First-principles data

According to DFT (r2SCAN), Gd2W3O12 [Ia-3d] has a cell volume (Z = 8) of 2696 Å³.
At the PET-OMAD-S (machine-learned potential) level, Al$_{2}$InAs$_{3}$ [P3m1] shows a volume of the conventional unit cell (6 atoms) of 147.5 Å³.
According to rVV10, SnTa2S4Se2 [C2/m] has a unit-cell volume of 407.2 Å³ and a number of atoms in the cell of 18.
At the DFT (r2SCAN) level, SnZnK$_{2}$O$_{4}$ [I$\bar{4}$] shows a unit cell volume of 264.0 Å³ and a number of atoms in the cell of 16.
According to revPBE, rhombohedral BiI$_{3}$ (remark: it relaxed far from the starting structure) has a unit-cell volume (hexagonal axes, Z = 6) of 1606 Å³.
At the r2SCAN+U level, 4H-SrMnO3 [P63/mmc] shows a unit cell volume of 233.4 Å³ and a number of atoms in the cell of 20.
According to DFT (PBEsol), Rh2CuTi3 [Cmmm] has a cell volume of 171.5 Å³ and a number of atoms in the cell of 12.
According to DFT (PBE), TaHf$_{2}$TiSi$_{4}$ [Pmmm] has a unit cell volume (Z = 1) of 132.4 Å³ and a volume per atom of 16.54 Å³.
At the DFT (r2SCAN) level, CrCmS3 [Pnma] shows a conventional cell volume of 374.6 Å³, a number of atoms in the cell of 20 and a volume per atom of 18.73 Å³.
At the DFT (r2SCAN) level, Pd$_{3}$Ge [Pnma] shows a volume of the conventional unit cell (16 atoms) of 242.4 Å³.
According to DFT (PBE), brucite-type CaO$_{2}$H$_{2}$ has a conventional cell volume of 56.90 Å³ and a number of formula units Z of 1.
At the r2SCAN+D3(BJ) level, CdTe [R$\bar{3}$m] shows a unit cell volume (hexagonal axes) of 390.0 Å³, a number of formula units Z of 6 and a volume per atom of 32.50 Å³.
At the r2SCAN+rVV10 level, HgNH$_{2}$Cl [Pmma] shows a volume of the unit cell (10 atoms) of 149.4 Å³.
According to DFT (r2SCAN), ScO [Pmmn] has a unit cell volume (12 atoms) of 172.7 Å³.
At the MACE-MPA-0+D3(BJ) (machine-learned potential) level, CuPt-ordered In$_{0.5}$Al$_{0.5}$P [R3m] shows a unit cell volume (hexagonal axes, 12 atoms) of 275.2 Å³.
At the DFT (LDA) level, ZnScCd$_{2}$ [F$\bar{4}$3m] shows a cell volume V (Z = 4) of 283.9 Å³.